Calculated properties

Au8Cd3 (No. 12) | DFT (PBEsol) | unit cell volume (22 atoms) 386.3 Å³
RbTaO2Cl2 (No. 123) | r²SCAN+rVV10 | volume of the conventional unit cell (Z = 1) 127.0 Å³
Sc3NiAl5 (No. 189) | HSE06 hybrid DFT | volume of the unit cell (Z = 1) 158.3 Å³
Li13Sn5 (P-3m1) | SevenNet-0 (machine-learned potential) | cell volume 325.6 Å³ | number of formula units Z 1
CuAl2-type diiron boride | r2SCAN meta-GGA | conventional cell volume (Z = 4) 109.8 Å³
TiCl2 (Fm-3m) | SevenNet-l3i5 (machine-learned potential) | conventional cell volume 251.5 Å³ | number of formula units Z 4
TiV2S4 (No. 12) | r2SCAN meta-GGA | volume of the unit cell 239.1 Å³ | number of atoms in the cell 14
La11YAu12Bi16 (No. 81) | HSEsol | cell volume V (40 atoms) 1070 Å³
Ba4Sb2O (No. 129) | r2SCAN meta-GGA | cell volume 540.1 Å³ | number of formula units Z 2 | volume per atom 38.58 Å³
In2PbP2 (No. 63) | PET-OMAD-S (machine-learned potential) | conventional cell volume 479.5 Å³ | number of atoms in the cell 20 | volume per atom 23.97 Å³
CsLuSe2 (No. 194) | DFT (PBE) | unit cell volume (Z = 2) 253.9 Å³ | volume per atom 31.74 Å³
Y5SbTe4 (No. 139) | r2SCAN meta-GGA | unit-cell volume (Z = 2) 589.4 Å³
full-Heusler TaFe2Al | r2SCAN meta-GGA | unit cell volume (16 atoms) 201.9 Å³
cubic SrNbO3 | DFT (PBE) | unit-cell volume (5 atoms) 67.07 Å³ | volume per atom 13.41 Å³
Cs6CdZnCl10 (No. 121) | DFT (PBEsol) | conventional cell volume (36 atoms) 1225 Å³
HfRu2VO8 (No. 115) | r2SCAN meta-GGA | volume of the unit cell 145.9 Å³ | number of atoms in the cell 12 | volume per atom 12.16 Å³